BeTe1−xSx (x = 0.031) (F-43m), chemically disordered alloy by HSE06 => calculated E_g (with SOC) 2.41 eV, calculated bowing parameter b of the energy gap 1.70 eV
SrAu6Al (R-3m) by r2SCAN => calculated E_g (with SOC) 0.00 eV
ZnSnxGe1−xP2 (x = 0.875) (I-42d), chemically disordered alloy by HSE06 => calculated E_g (with SOC) 1.67 eV
CdSe1−xTex (x = 0.1) (P6_3mc), chemically disordered alloy by HSE06 => calculated E_g (with SOC) 1.39 eV, calculated bowing parameter b of the energy gap 0.67 eV, optical bowing coefficient including spin–orbit interaction 0.80 eV
AgTeSe4 (P2/c) by r²SCAN+rVV10 => calculated E_g (with SOC) 0.00 eV
YZr2RhPt2Zn3 (Amm2) by r2SCAN => calculated E_g (with SOC) 0.00 eV
NiPt6Ga (P4/mmm) by r2SCAN => calculated E_g (with SOC) 0.00 eV
Bi2Nb3S6 (P6_3/mcm) by HSE06 => calculated E_g (with SOC) 0.00 eV
Ca2Sb (P4/nmm) by r²SCAN+rVV10 => calculated E_g (with SOC) 0.00 eV
Ti6PtZn5 (Cmmm) by r2SCAN => calculated E_g (with SOC) 0.00 eV
Nb2Ru3Pt3 (Pmmm) by r2SCAN => calculated E_g (with SOC) 0.00 eV
Bi2In2Se5 (P-3m1) by HSE06 => calculated E_g (with SOC) 0.00 eV
CaIrZnIn (Cmc2_1) by r2SCAN => calculated E_g (with SOC) 0.00 eV
Zn3Be9PoSe11 (P3m1) by r²SCANh => calculated E_g (with SOC) 2.72 eV, density 4.91 g/cm3, energy above the convex hull of competing phases 65 meV per atom
ZnSe1−xOx (x = 0.073) (F-43m), chemically disordered alloy by HSE06 => calculated E_g (with SOC) 1.82 eV, calculated bowing parameter b of the energy gap 6.93 eV, optical bowing coefficient including spin–orbit interaction 7.16 eV
RhIr2Zn5 (I4/mmm) by r2SCAN => calculated E_g (with SOC) 0.00 eV